Crystal	Symmetry	Functional	Result
Mo₂S₂Se₄Sn	No. 156	r2SCAN+rVV10	volume of the conventional unit cell 197.4 Å³; number of formula units Z 1
Ag₂GeHgSe₄	No. 121	BLYP+D3(BJ)	unit cell volume (Z = 2) 432.8 Å³